Within r²SCAN+rVV10, VInSbF6 (space group P3) (remark: doubtful) is found to have a hole mass (harmonic mean over directions) of 6.537 m_e.